Within r²SCAN+rVV10, amorphous Hf54La46 oxynitride with 33% N (remark: a learned potential made the glass) is found to have a mean Born charge (Hf) of 4.44 e, a mean Born charge (La) of 4.19 e, a mean Born charge (N) of -3.18 e and a mean Born charge (O) of -2.69 e.

orthorhombic Ti2NiC (space group Cmcm) was studied in r²SCAN, where its permittivity at 633 nm (ε1) equals 7.1 and its permittivity at 633 nm (ε2) equals 24.